DFT results

| compound | space group | case | theory | remark | result |
|---|---|---|---|---|---|
| monoclinic HfCu2Ba2S5 | C2/m | holes | r2SCAN + spin-orbit coupling | The undoped crystal's own electrons and holes change the coefficient by 10 μV/K or more up to 10¹⁹ per cm³ at 600 K and up to 10²⁰ at 900 K, and the second set's often at heavier doping and lower temperature too. Those values, of which some even have their sign reversed, hang on the gap, and on giving electrons and holes the same relaxation time. r2SCAN usually makes a gap too narrow. HSE06 gives these bands a gap of 1.07 eV | maximum power factor divided by relaxation time at room temperature 6.5 ×10¹⁰ W/(m K² s); maximum power factor divided by relaxation time at 600 K 18 ×10¹⁰ W/(m K² s); maximum power factor divided by relaxation time at 900 K 29 ×10¹⁰ W/(m K² s) |
| monoclinic CuBSeS | Cc | holes | HSE06 + spin-orbit coupling | - | maximum power factor divided by relaxation time at room temperature 5.9 ×10¹⁰ W/(m K² s); maximum power factor divided by relaxation time at 600 K 24 ×10¹⁰ W/(m K² s); maximum power factor divided by relaxation time at 900 K 44 ×10¹⁰ W/(m K² s) |
| KLaS2 | R-3m | holes | r2SCAN + spin-orbit coupling | - | maximum power factor divided by relaxation time at room temperature 20 ×10¹⁰ W/(m K² s); maximum power factor divided by relaxation time at 600 K 38 ×10¹⁰ W/(m K² s); maximum power factor divided by relaxation time at 900 K 48 ×10¹⁰ W/(m K² s) |
| Cd2Ge2As3P | C2 | holes | r2SCAN + spin-orbit coupling | The undoped crystal's own electrons and holes change the coefficient by 10 μV/K or more up to 10¹⁸ per cm³ at 600 K and up to 10¹⁹ at 900 K, and the second set's often at heavier doping and lower temperature too. Those values hang on the gap, and on giving electrons and holes the same relaxation time. r2SCAN usually makes a gap too narrow. HSE06 gives these bands a gap of 0.83 eV | maximum power factor divided by relaxation time at room temperature 7.9 ×10¹⁰ W/(m K² s); maximum power factor divided by relaxation time at 600 K 28 ×10¹⁰ W/(m K² s); maximum power factor divided by relaxation time at 900 K 50 ×10¹⁰ W/(m K² s) |
| Bi2WO6 | Cmc21 | holes | r2SCAN + spin-orbit coupling | - | maximum power factor divided by relaxation time at room temperature 17 ×10¹⁰ W/(m K² s); maximum power factor divided by relaxation time at 600 K 34 ×10¹⁰ W/(m K² s); maximum power factor divided by relaxation time at 900 K 39 ×10¹⁰ W/(m K² s) |
| rhombohedral TaCuF6 | R-3 | holes | HSE06 + spin-orbit coupling | The holes are so heavy that they may hop rather than move in bands, which the calculation assumes | maximum power factor divided by relaxation time at room temperature 25 ×10¹⁰ W/(m K² s); maximum power factor divided by relaxation time at 600 K 20 ×10¹⁰ W/(m K² s); maximum power factor divided by relaxation time at 900 K 16 ×10¹⁰ W/(m K² s) |
| corundum-type Ga2O3 | - | conduction electrons | HSE06 + spin-orbit coupling | - | maximum power factor divided by relaxation time at room temperature 2.1 ×10¹⁰ W/(m K² s); maximum power factor divided by relaxation time at 600 K 5.9 ×10¹⁰ W/(m K² s); maximum power factor divided by relaxation time at 900 K 11 ×10¹⁰ W/(m K² s) |
| tetragonal perovskite HfSrO3 | - | conduction electrons | r2SCAN + spin-orbit coupling | - | maximum power factor divided by relaxation time at room temperature 7.6 ×10¹⁰ W/(m K² s); maximum power factor divided by relaxation time at 600 K 26 ×10¹⁰ W/(m K² s); maximum power factor divided by relaxation time at 900 K 53 ×10¹⁰ W/(m K² s) |
| TlPrTe2 | R-3m | holes | r2SCAN + spin-orbit coupling | The undoped crystal's own electrons and holes change the coefficient by 10 μV/K or more up to 10¹⁸ per cm³ at 900 K, and the second set's often at heavier doping and lower temperature too. Those values hang on the gap, and on giving electrons and holes the same relaxation time. r2SCAN usually makes a gap too narrow. In the DFT code and without spin-orbit coupling, HSE06 gives these bands a gap of 0.95 eV | peak relaxation-time-normalized power factor at 900 K with S at least 100 μV K⁻¹ in absolute value 9.7 ×10¹⁰ W/(m K² s) |
| triclinic Ge3PO4F3 | P1 | holes | HSE06 + spin-orbit coupling | - | peak relaxation-time-normalized power factor at room temperature with S at least 100 μV K⁻¹ in absolute value 9.9 ×10¹⁰ W/(m K² s) |
| Mg3BiN | Pm-3m | electrons | HSE06 + spin-orbit coupling | - | peak relaxation-time-normalized power factor at room temperature with S at least 100 μV K⁻¹ in absolute value 5.8 ×10¹⁰ W/(m K² s); peak relaxation-time-normalized power factor at 600 K with S at least 100 μV K⁻¹ in absolute value 18 ×10¹⁰ W/(m K² s); peak relaxation-time-normalized power factor at 900 K with S at least 100 μV K⁻¹ in absolute value 54 ×10¹⁰ W/(m K² s) |
| monoclinic HgAg2GeS4 | Pc | holes | HSE06 + spin-orbit coupling | - | peak relaxation-time-normalized power factor at room temperature with S at least 100 μV K⁻¹ in absolute value 8.5 ×10¹⁰ W/(m K² s) |
| orthorhombic GaSbS3 | Pnma | holes | HSE06 + spin-orbit coupling | - | maximum power factor divided by relaxation time at room temperature 23 ×10¹⁰ W/(m K² s); maximum power factor divided by relaxation time at 600 K 34 ×10¹⁰ W/(m K² s); maximum power factor divided by relaxation time at 900 K 40 ×10¹⁰ W/(m K² s) |
| monoclinic Nb2Ba2O7 | C2/m | conduction electrons | HSE06 + spin-orbit coupling | - | maximum power factor divided by relaxation time at room temperature 7.7 ×10¹⁰ W/(m K² s); maximum power factor divided by relaxation time at 600 K 17 ×10¹⁰ W/(m K² s); maximum power factor divided by relaxation time at 900 K 23 ×10¹⁰ W/(m K² s) |
| orthorhombic Zn2NF | Pna21 | conduction electrons | r2SCAN + spin-orbit coupling | - | maximum power factor divided by relaxation time at room temperature 2.5 ×10¹⁰ W/(m K² s); maximum power factor divided by relaxation time at 600 K 6.9 ×10¹⁰ W/(m K² s); maximum power factor divided by relaxation time at 900 K 13 ×10¹⁰ W/(m K² s) |
| orthorhombic Ga2BaO4 | Cmc21 | conduction electrons | HSE06 + spin-orbit coupling | - | maximum power factor divided by relaxation time at room temperature 2.5 ×10¹⁰ W/(m K² s); maximum power factor divided by relaxation time at 600 K 7.0 ×10¹⁰ W/(m K² s); maximum power factor divided by relaxation time at 900 K 13 ×10¹⁰ W/(m K² s) |